Simulation summary

Crystal  Space group  Theory  Result
L12 Fe3Pt  -  HSE06  cell volume 54.00 Å³; number of formula units Z 1; volume per atom 13.50 Å³
HgAu2O4  I41/a  r2SCAN  cell volume (28 atoms) 370.4 Å³; volume per atom 13.23 Å³
CrRh  Pmma  HSE06  cell volume (Z = 2) 49.33 Å³
RbCrTeS  Cm  r2SCAN  cell volume (Z = 6) 639.3 Å³; volume per atom 26.64 Å³